First-principles data

| compound | symmetry | system | functional | remark | result |
|---|---|---|---|---|---|
| G-phase MnAl12 | - | dilute Cu impurity | r2SCAN | it replaces Al; with a chemical potential of 0.0 eV for the replaced atom | dissolution energy from the elemental solute 0.17 eV |
| GdGaGe2O7 | No. 14 | - | r2SCAN | - | RMS atomic displacement (Ge, a axis, 298 K) 0.067 Å; root-mean-square displacement of germanium atoms along b at 298 K 0.056 Å; Ge c-axis RMS displacement at 298 K 0.066 Å; RMS atomic displacement (O, a axis, 298 K) 0.095 Å; root-mean-square displacement of oxygen atoms along b at 298 K 0.078 Å; O c-axis RMS displacement at 298 K 0.089 Å |
| Sr3Ni | No. 63 | - | r2SCAN+rVV10 | - | reflectance at 450 nm 57 %; reflectance at 550 nm 59 %; reflectance at 633 nm 63 %; reflectance at 650 nm 63 % |
| La2Rh4Sn3As | No. 115 | - | r2SCAN | - | As quadrupolar coupling constant CQ (absolute value) 59.2 MHz; maximum arsenic nuclear quadrupole resonance (NQR) frequency 29.6 MHz |
| Li8OsO6 | No. 2 | - | r2SCAN shifted to the HSE06 gap | - | theoretical energy difference ΔE (absorption onset minus band gap) 0.08 eV; photon energy at which the direct absorption coefficient reaches 10 μm⁻¹ 3.21 eV; maximum theoretical PV efficiency for a 0.5-micrometer-thick absorber (direct absorption only) 14.6 % |
| Sr3GeO | No. 62 | conduction-band electrons | r2SCAN+SOC | The undoped crystal's own electrons and holes change the coefficient by 10 μV/K or more up to 10¹⁸ per cm³ at 600 K and up to 10¹⁹ at 900 K, and the second set's often at heavier doping and lower temperature too. Those values hang on the gap, and on giving electrons and holes the same relaxation time. r2SCAN usually makes a gap too narrow. HSE06 gives these bands a gap of 0.70 eV | 600 K Seebeck coefficient when doped to 1e+18 carriers per cubic centimeter -469 μV/K; 600 K Seebeck coefficient when doped to 1e+19 carriers per cubic centimeter -297 μV/K; 600 K Seebeck coefficient when doped to 1e+20 carriers per cubic centimeter -138 μV/K |
| Mg3ZnO4 | No. 47 | - | r2SCAN | - | Mg RMS displacement per axis at 298 K 0.065 Å; Zn RMS displacement per axis at 298 K 0.068 Å; O RMS displacement per axis at 298 K 0.065 Å |
| CuMg2InSe4 | Cm | - | r2SCAN+rVV10 | - | Vzz(Cu) 3.60 ×10²¹ V/m²; Cu quadrupolar asymmetry parameter ηQ 0.45; Cu quadrupolar coupling constant CQ (absolute value) 19.1 MHz; maximum copper nuclear quadrupole resonance (NQR) frequency 9.89 MHz; Vzz(In) -6.24 ×10²¹ V/m²; In quadrupolar asymmetry parameter ηQ 0.00 |
| HgZnCdSSe2 | No. 1 | - | SG4 | - | HgZn2SSe2–HgCd2SSe2 mixing energy (Cm endmembers as reference) 0.651 meV/atom |
| HfNi9Sn2 | No. 123 | - | r2SCAN | - | Drude plasma frequency 2.26 eV; r.m.s. Fermi speed 2.75 ×10⁵ m/s; ρ0 × λ 30.8 ×10⁻¹⁶ Ω m²; minimum plasma energy ħω_p 2.12 eV; largest principal plasma frequency 2.33 eV; resistivity–mean free path product along the best axis 28.6 ×10⁻¹⁶ Ω m² |
| BiSc2NbO8 | Cmmm | - | r2SCAN | - | C11 430 GPa; C12 18.0 GPa; C13 136 GPa; C22 317 GPa; C23 128 GPa; C33 377 GPa |
| TaNi6Sn | No. 123 | - | HISS+SOC | - | theoretical bandgap energy 0.00 eV |
| Co4Ni5 | No. 87 | - | r2SCAN | - | Vzz(Co) -3.96 ×10²¹ V/m²; Co quadrupolar asymmetry parameter ηQ 0.87; Co quadrupolar coupling constant CQ (absolute value) 40.3 MHz; maximum cobalt nuclear quadrupole resonance (NQR) frequency 7.92 MHz |
| Pr2Ta2O7Cl2 | No. 12 | - | r2SCAN | - | Cl quadrupolar coupling constant CQ (absolute value) 6.54 MHz; maximum chlorine nuclear quadrupole resonance (NQR) frequency 3.58 MHz |
| Co2FeGeO6 | No. 146 | - | r2SCAN+U | - | Néel point 111 K; mean-field estimate of the ordering temperature 146 K; paramagnetic Curie temperature θp 8.5 K; width of the magnon spectrum 24 meV; spin-wave velocity along the fastest direction 5.0 km s⁻¹; slowest spin-wave velocity vsw 4.0 km s⁻¹ |
| Ti4Ta2Ge3C3 | No. 15 | - | r2SCAN | - | Fermi-level density of states 0.38 per eV per atom |